DFT results

Within r²SCAN+rVV10, orthorhombic Si$_{2}$N$_{2}$O(100) on hexagonal MoS$_{2}$(0001) is found to have a minimum atom–atom distance between film and substrate of 2.74 Å. Pnnm Pd2B(101) on I-42d CuAlS2(101) was studied in r²SCAN+rVV10, where its minimum atom–atom distance between film and substrate equals 1.99 Å and its interfacial dipole equals 0.13 eV. tetragonal Ga$_{2}$AsP(001) [zincblende (100)] on SiO$_{2}$(001) (I$\bar{4}$2d) was studied in r²SCAN+rVV10, where its minimum atom–atom distance between film and substrate equals 1.80 Å. tetragonal W$_{5}$Si$_{3}$(110) on cubic BaF$_{2}$(110) was studied in r²SCAN+rVV10, where its minimum atom–atom distance between film and substrate equals 2.02 Å and its interfacial dipole equals 2.36 eV.